| Formula | Symmetry | Method | Result |
|---|---|---|---|
| Li2HfP2 | P-3m1, No. 164 | HSE06 | conventional cell volume (5 atoms) 83.43 Å³ |
| CdBe3S4 | P2_1, No. 4 | r²SCAN+rVV10 | conventional cell volume 527.4 Å³; number of formula units Z 4 |
| NbW2MoSi8 | Cmmm, No. 65 | PBEsol | conventional cell volume 326.5 Å³; number of atoms in the cell 24 |
| HfTi5C3N3 | P4mm, No. 99 | GFN1-xTB (tight binding) | conventional cell volume (Z = 1) 118.1 Å³; volume per atom 9.840 Å³ |
| Ca2MgPAs | Cmc2_1, No. 36 | LDA | conventional cell volume 461.6 Å³; number of formula units Z 4 |
| Cs2AgAuCl6 | I4/mmm | r²SCAN+rVV10 | conventional cell volume 569.0 Å³; number of formula units Z 2; volume per atom 28.45 Å³ |
| WSiC2 | Pm, No. 6 | LDA | conventional cell volume 226.1 Å³; number of formula units Z 5 |
| Au4Zn | R-3m, No. 166 | PBE | conventional cell volume (hexagonal axes) 260.4 Å³; number of atoms in the cell 15 |
| Hf2Rh3In2 | R-3m, No. 166 | r2SCAN | conventional cell volume (hexagonal axes, 21 atoms) 389.6 Å³ |
| Zr2TiGeO8 | I-42m, No. 121 | r2SCAN | conventional cell volume (Z = 2) 249.8 Å³ |
| Pt2IBr3 | P1, No. 1 | PET-MAD-S 1.6 (machine-learned potential) | conventional cell volume 365.2 Å³; number of atoms in the cell 12 |
| Mg5InAl | P4/mmm, No. 123 | optB86b-vdW | conventional cell volume 163.1 Å³; number of atoms in the cell 7 |
| Mg4CdTe5 | R3m, No. 160 | r2SCAN | conventional cell volume (hexagonal axes) 1023 Å³; number of atoms in the cell 30 |
| HfZr2Se3Te3 | P31m, No. 157 | r²SCAN+D3(BJ) | conventional cell volume 253.6 Å³; number of atoms in the cell 9; volume per atom 28.18 Å³ |
| Al2AsP | P4/mmm, No. 123 | PET-OMat-S (machine-learned potential) | conventional cell volume (4 atoms) 70.08 Å³ |
| PbI2 (plumbous iodide) | Pnnm, No. 58 | r²SCAN+rVV10 | conventional cell volume 262.1 Å³; number of formula units Z 2 |
| NaLiBa2Bi2 | P-6m2 | r²SCAN+rVV10 | conventional cell volume 207.8 Å³; number of formula units Z 1; volume per atom 34.64 Å³ |
| Fe2CoPdNi4 | Pmmm | EAM (force field) | conventional cell volume 93.63 Å³; number of atoms in the cell 8 |
| La5BiTi6Sb6O36 | C2 | HSE06 | conventional cell volume 1453 Å³; number of formula units Z 2 |
| La4SnAsTe2 | P2/m, No. 10 | r²SCAN+rVV10 | conventional cell volume 266.0 Å³; number of atoms in the cell 8 |
| lithium calcium aluminium fluoride (LiCAF) | - | LAK | conventional cell volume (18 atoms) 207.4 Å³; volume per atom 11.52 Å³ |
| HfW2N | P4/nmm, No. 129 | PBEsol | conventional cell volume (Z = 2) 109.5 Å³; volume per atom 13.68 Å³ |
| Sr2Cu2ZrSe5 | C2/m, No. 12 | SevenNet-l3i5 (machine-learned potential) | conventional cell volume (Z = 2) 477.8 Å³ |
| Cs2InBr5 | I4mm, No. 107 | PET-OMat-S+D3(BJ) (machine-learned potential) | conventional cell volume (Z = 2) 662.7 Å³ |